r2SCAN run on BeHf₅N₃ (P3m1, No. 156) finished: unit cell volume (9 atoms) = 124.5 Å³
r2SCAN run on Cs2IrCl6 (I4/mmm) finished: unit cell volume = 550.3 Å³, number of formula units Z = 2, volume per atom = 30.57 Å³
MACE-MPA-0 (machine-learned potential) run on MnFe₇ (Cmmm, No. 65) finished: unit cell volume (16 atoms) = 187.1 Å³
HSE06 run on Mn₄FeRu₃Ni₄Ga₄ (P4̄3m, No. 215) (remark: doubtful) finished: unit cell volume (16 atoms) = 212.7 Å³, volume per atom = 13.30 Å³